DFT results

1. AgCd2AlO4 (I-42m, #121), nitrogen atom occupying an oxygen lattice site, in equilibrium with the phases into which the crystal would decompose: r2SCAN with HSE06 band edges (remark: further charges may be stable) defect formation energy at mid-gap 4.51 eV
2. GaAlSb2 (R3m, #160), antimony self-interstitial, in the growth that favours it most: r2SCAN+rVV10 with HSE06 band edges defect formation energy at mid-gap 3.49 eV